[Boltzmann equation in r²SCAN] chalcopyrite AGSe: off-diagonal share of the lattice thermal conductivity at room temperature from r2SCAN Boltzmann transport = 15.00 %, ratio of largest to smallest principal lattice thermal conductivity at room temperature from the phonon Boltzmann equation at the r²SCAN level = 1.15, minimum over directions of the lattice thermal conductivity κl at room temperature from r2SCAN Boltzmann transport = 0.74 W/m-K, mean relative phonon linewidth at room temperature (BTE, r2SCAN) = 5.10 %, Tr(κL)/3 (r2SCAN, T = 300 K) = 0.80 W/m-K [measured: thermal conductivity 0.011 W/(cm K) (chalcopyrite, single crystal)]
[Boltzmann equation in r²SCAN] ThTiO4 [I41/amd]: off-diagonal share of the lattice thermal conductivity at room temperature from r2SCAN Boltzmann transport = 4.13 %, ratio of largest to smallest principal lattice thermal conductivity at room temperature from the phonon Boltzmann equation at the r²SCAN level = 1.21, lattice thermal conductivity along the least conductive direction at room temperature (r2SCAN) = 8.47 W/m-K, mean relative phonon linewidth at room temperature (BTE, r2SCAN) = 1.79 %, direction-averaged lattice contribution to the thermal conductivity at room temperature from Boltzmann transport theory at the r2SCAN level = 9.07 W/m-K
[Boltzmann equation in r²SCAN] SrZrTeO6 [P312]: off-diagonal share of the lattice thermal conductivity at room temperature from r2SCAN Boltzmann transport = 2.97 %, ratio of largest to smallest principal lattice thermal conductivity at room temperature from the phonon Boltzmann equation at the r²SCAN level = 1.77, minimum over directions of the lattice thermal conductivity κl at room temperature from r2SCAN Boltzmann transport = 3.41 W/m-K, mean relative phonon linewidth at room temperature (BTE, r2SCAN) = 1.47 %, Tr(κL)/3 (r2SCAN, T = 300 K) = 5.2 W/m-K
[Boltzmann equation in r²SCAN] BiGaO3 [Pcca]: off-diagonal share of the lattice thermal conductivity at room temperature from r2SCAN Boltzmann transport = 15.33 %, ratio of largest to smallest principal lattice thermal conductivity at room temperature from the phonon Boltzmann equation at the r²SCAN level = 2.12, minimum over directions of the lattice thermal conductivity κl at room temperature from r2SCAN Boltzmann transport = 1.89 W/m-K, mean relative phonon linewidth at room temperature (BTE, r2SCAN) = 2.80 %, Tr(κL)/3 (r2SCAN, T = 300 K) = 3.02 W/m-K